| Formula | Space group | Case | Functional | Thermoelectric power (TEP) at 600 K with doping of 1e+18 per cubic centimetre [uV/K] | Thermoelectric power (TEP) at 600 K with doping of 1e+19 per cubic centimetre [uV/K] | Thermoelectric power (TEP) at 600 K with doping of 1e+20 per cubic centimetre [uV/K] | Thermoelectric power (TEP) at 600 K with doping of 1e+21 per cubic centimetre [uV/K] |
|---|---|---|---|---|---|---|---|
| CaMg3(CO3)4 | R32 | electrons | r2SCAN + spin-orbit coupling | -724 | -526 | -331 | -159 |
| HfO₄Ti | P1, No. 1 | holes | HSE06 + spin-orbit coupling | 796 | 598 | 401 | 213 |
| O3-NaRhO2 | R-3m | holes | HSE06 + spin-orbit coupling | 849 | 651 | 453 | 255 |
| Cs₂S₃Si | C2/m, No. 12 | electron transport | HSE06 + spin-orbit coupling | -637 | -439 | -243 | -67 |